[GGA-PBEsol] cubic CdSe (F-43m, No. 216), temperature: 300: lattice thermal conductivity κ_l parallel to c at room temperature from Boltzmann transport calculations with the PBEsol functional = 8.59 W m-1 K-1; vs experiment: CdSe (hexagonal, P63mc): thermal conductivity 6.9 W/(m K) (single crystal, along c)